DFT results

Sn3VMo3SbO16 (space group P21/m); r2SCAN meta-GGA; volume of the conventional unit cell: 826.6 Å³; number of atoms in the cell: 48